r2SCAN+U gives Ni3TiSn2(PO4)6 (R3) a V_zz(Ti) of 1.45 ×10²¹ V/m², an EFG asymmetry parameter η at the Ti site of 0.00, a magnitude of the Ti quadrupole coupling constant of 8.65 MHz and a highest NQR transition frequency for Ti of 1.85 MHz.